Fe$_6$Co$_2$Al (P$\bar{3}$m1, No. 164) / r²SCAN / unit cell volume (Z = 1) 104.1 Å³ / volume per atom 11.57 Å³
cotunnite-type CaH$_2$ / rVV10 / volume of the conventional unit cell (Z = 4) 140.9 Å³
YNi$_4$B (P6/mmm, No. 191) / PBEsol / unit cell volume (Z = 2) 143.6 Å³
CsVO$_3$ (Pbcm, No. 57) / PBE (remark: it relaxed far from the starting structure) / volume of the conventional unit cell 458.2 Å³ / number of atoms in the cell 20
Ba$_2$Cu$_8$S$_7$ (I$\bar{4}$m2, No. 119) / r²SCAN / cell volume 606.6 Å³ / number of formula units Z 2 / volume per atom 17.84 Å³
Cd$_4$ZnTe$_5$ (I$\bar{4}$m2, No. 119) / PET-OMAD-S (machine-learned potential) / cell volume 658.9 Å³ / number of formula units Z 2 / volume per atom 32.94 Å³
In$_6$PSb$_5$ (C222, No. 21) / optPBE-vdW / unit cell volume 842.0 Å³ / number of atoms in the cell 24
body-centered cubic Ta / PBEsol / cell volume 35.30 Å³ / number of atoms in the cell 2